First-principles data

Compound  Symmetry  Functional  Remark  Cell volume (8 atoms) [Å³]
Ti2NbMoAl4  Pmmm, No. 47  SevenNet-0 (machine-learned potential)  doubtful: it relaxed to a cell whose proportions differ from the given one's by over 8%  128.7